DFT results

We ran r2SCAN meta-GGA on BaCu2ThS4 [C2/m] and found that its net moment is 0.00 μB/formula unit.
We ran r2SCAN meta-GGA on Al₂Ta₆O₁₁ [P3̄m1] and found that its net moment is 0.00 μB/formula unit.
When CuInTe2 [I-42d] is calculated with r2SCAN+rVV10, the net moment is 0.00 μB/formula unit.
We ran DFT-LDA on AgCrP₂S₆ [P2/c] (remark: not the ground state) and found that its net moment is 3.0 μB/formula unit.